- Sc3Sb2S(10-12) surface (P-3m1, #164): r2SCAN+rVV10 surface energy 0.69 J/m2
- HfFe2Ge(110) surface (Fm-3m, #225), 8.4-Å-thick slab: MACE-MPA-0 (machine-learned potential) surface energy 1.78 J/m2
- CaLa2RuO6 (P21/c): r²SCAN mean Bader charge (Ca) 1.53 e, mean Bader charge (La) 2.14 e, mean Bader charge (Ru) 1.83 e, mean Bader charge (O) -1.27 e
- VMoAs4 (Cm, #8): r²SCAN magnetisation 0.082 T, spin polarisation at Fermi level 11 %
- Rb3InP2 (P-1): r2SCAN+rVV10 electron mass (at 19° from the normal to the bc plane) 0.22 m_e, electron mass (at 4° from [1−1−1]) 0.23 m_e, electron mass (at 14° from [01−1]) 0.28 m_e
- Cs2Y2USe6 (C2/m, #12): r2SCAN+rVV10 energy above hull 0.0 meV/atom, cohesive energy 4.86 eV/atom, density 5.04 g/cm³, formation energy with spin-orbit coupling -1.914 eV/atom
- Al20B24Co41Fe15 glass: r²SCAN (remark: a learned potential made the glass) harmonic heat capacity (500 K) 0.568 J/(g K), harmonic heat capacity (600 K) 0.581 J/(g K)
- Np2O2BrCl (P4mm, #99): r2SCAN+U sizes of spin moments (with spin-orbit coupling, Np) 3.27 μB, net spin moment (with spin-orbit coupling) 7.76 μB per formula unit